When SrPt4Sn12 intermetallic [No. 204] is calculated with r2SCAN, the volume-normalized absorption cross section of a small nanosphere in water (400–700 nm) is 14 μm²/μm³ and the volume-normalized absorption cross section of a small nanosphere in water (700–1350 nm) is 5.3 μm²/μm³.
When NbZnAl intermetallic [No. 74] is calculated with r2SCAN, the volume-normalized absorption cross section of a small nanosphere in water (400–700 nm) is 11 μm²/μm³ and the volume-normalized absorption cross section of a small nanosphere in water (700–1350 nm) is 4.5 μm²/μm³.
When Ag5S4Si [No. 59] is calculated with r2SCAN, the volume-normalized absorption cross section of a small nanosphere in water (400–700 nm) is 7.5 μm²/μm³ and the volume-normalized absorption cross section of a small nanosphere in water (700–1350 nm) is 3.5 μm²/μm³.
When AuZnAl [Fddd] is calculated with r2SCAN, the volume-normalized absorption cross section of a small nanosphere in water (400–700 nm) is 28 μm²/μm³ and the volume-normalized absorption cross section of a small nanosphere in water (700–1350 nm) is 1.5 μm²/μm³.
When AgGa6Al [P-1] is calculated with r2SCAN, the volume-normalized absorption cross section of a small nanosphere in water (400–700 nm) is 6.1 μm²/μm³ and the volume-normalized absorption cross section of a small nanosphere in water (700–1350 nm) is 1.8 μm²/μm³.
When In6GaSn5 intermetallic [No. 71] is calculated with r2SCAN, the volume-normalized absorption cross section of a small nanosphere in water (400–700 nm) is 5.1 μm²/μm³ and the volume-normalized absorption cross section of a small nanosphere in water (700–1350 nm) is 1.2 μm²/μm³.
When AlGa2Hf3NiRh2 [No. 38] is calculated with r2SCAN, the volume-normalized absorption cross section of a small nanosphere in water (400–700 nm) is 11 μm²/μm³ and the volume-normalized absorption cross section of a small nanosphere in water (700–1350 nm) is 4.2 μm²/μm³.
We ran r2SCAN on scandium nickel boride (ScNi3B2) [No. 74] and found that its volume-normalized absorption cross section of a small nanosphere in water (400–700 nm) is 16 μm²/μm³ and its volume-normalized absorption cross section of a small nanosphere in water (700–1350 nm) is 6.0 μm²/μm³.